Simulation summary

With DFT-r2SCAN, we obtain for Zr5Zn (Cmmm) a ħω_p of 2.85 eV, an rms band velocity at the Fermi level of 2.80 ×10⁵ m/s, a resistivity–mean free path product (ρλ) of 18.1 ×10⁻¹⁶ Ω m², a minimum plasma energy ħω_p of 2.72 eV, a maximum plasma frequency of 3.08 eV and a resistivity scaling figure of merit ρλ for the best axis of 16.6 ×10⁻¹⁶ Ω m².